Computed values

K₄O₁₂Pu₃Sc (space group No. 87) by r²SCAN+U -> net spin moment (with spin-orbit coupling) 0.90 μB per formula unit
FHIn (space group No. 12) by hybrid DFT (HSE06) -> calculated band gap 0.00 eV
AlGa₂N₃ (space group No. 157) by DFT (PBEsol) (remark: without LO-TO splitting) -> highest zone-center phonon 696 cm-1
Ti5Ru (space group P63/mmc) by DFT (r2SCAN) -> site moments (Ru) -0.11 μB
Ba₄Hf₃O₁₀ (space group No. 139), N_O, Wyckoff position 4c at (0, 0.5, 0) by hybrid DFT (HSE06) -> transition level above valence band (+1/0) 1.45 eV, transition level below conduction band (+1/0) 3.74 eV, transition level above valence band (0/-1) 2.03 eV, transition level below conduction band (0/-1) 3.16 eV
ClO₂SbSn (space group No. 63) by DFT (r2SCAN) (remark: doubtful: it includes the strain energy of another functional's geometry) -> formation energy -1.36 eV/atom
Cu₃IrZn (space group No. 11) by DFT (r2SCAN) -> calculated band gap 0.00 eV
antimony(III,V) oxide (space group No. 160) by DFT (r2SCAN) -> magnetic moment 0.00 μB/atom